Computed values

Formula & Symmetry & Theory & Result \\
\hline
monoclinic Sr$_3$BiGaO$_6$ & P2$_1$/c, no. 14 & HSE06 & calculated least direct gap 3.79 eV; calculated band gap with spin-orbit coupling 3.25 eV; calculated least direct gap with spin-orbit coupling 3.55 eV \\
rhombohedral Ta$_2$CAs & R3m, no. 160 & r2SCAN & phonon-limited resistivity at 300 K 22.6 μΩ cm \\